First-principles data

Formula & Symmetry & System & Theory & Remark & Bulk modulus [GPa] & measured \\
\hline
triclinic C20H10O18Sm2 & P-1 & - & r2SCAN+rVV10 & - & 51 & - \\
NbRh3 & Pm-3m & - & revPBE & - & 242 & - \\
hexagonal AlInTi4N2 & P-6m2 & - & r2SCAN & - & 160 & - \\
rhombohedral In2BaGe2As2 & R3m & - & r2SCAN+rVV10 & - & 54 & - \\
tetragonal Al5N2As3 & I-4m2 & - & PET-OMat-S (machine-learned potential) & - & 100 & - \\
triclinic C32H28N4NiO8 & P-1 & - & r2SCAN+rVV10 & - & 17 & - \\
SrPt4Zn8 & I4/mmm & - & r2SCAN & - & 121 & - \\
tetragonal Ag3SbS4 & I-42m & - & r2SCAN & - & 54 & - \\
SrCaAg2AsP & P-3m1 & 2 + 2 superlattice & PBEsol & - & 62 & - \\
niobium tin carbide MAX phase & - & - & r2SCAN & - & 171 & bulk modulus = 180 GPa (MAX phase) \\
orthorhombic Zn5Pd6Zr & Cmmm & - & r2SCAN & - & 158 & - \\
trigonal Cd2Pd & P-3m1 & - & PBEsol & - & 89 & - \\
hexagonal Bi4Hf3CsAs & P6/mmm & - & r2SCAN & - & 28 & - \\
cubic perovskite thallium manganese chloride & - & - & r2SCAN+U+rVV10 & - & 42 & - \\
orthorhombic indium titanate (In2TiO5) & Cmcm & - & r2SCAN & - & 170 & - \\
orthorhombic FeLiGeO4 & C2221 & - & r2SCAN+U & - & 50 & - \\
triclinic Zr2Mg3Cs2S8 & P-1 & - & PBEsol & - & 24 & - \\
cubic AlPdNiMg & F-43m & - & r2SCAN & - & 135 & - \\
CuMgMn4O8 & P1 & - & r2SCAN+U & - & 157 & - \\
hexagonal TaSnS2 & P63/mmc & - & r2SCAN & - & 79 & - \\
Ag2AlGaS4 & P2221 & 2 + 2 superlattice & PET-OMAD-S+D3(BJ) (machine-learned potential) & - & 76 & - \\
orthorhombic GaIn4N5 & Imm2 & - & PBEsol & - & 143 & - \\
Ag2FeGeS4 & I-42m & - & r2SCAN & - & 65 & - \\
monoclinic ZnAg6Mg3 & P21/m & - & r2SCAN & - & 81 & - \\
rhombohedral MgSc2N & R-3m & - & r2SCAN & - & 80 & - \\
monoclinic Ti6Ba2O13 & C2/m & - & r2SCAN+U & - & 137 & - \\
tetragonal Tl2MgSiTe4 & I-42m & - & AM05 & - & 22 & - \\
orthorhombic GaCr3N & Cmcm & lattice fixed to that of Ti3GaN & r2SCAN & doubtful & 81 & - \\
hexagonal GaIr2Mg4Si & P-6m2 & - & r2SCAN & - & 109 & - \\
Ag3Co5 & Pmm2 & - & MACE-MPA-0 (machine-learned potential) & - & 133 & - \\
YSbS3 & P21/m & - & r2SCAN+rVV10 & - & 62 & - \\
La3Pt4P2 & C2/m & - & r2SCAN & - & 121 & - \\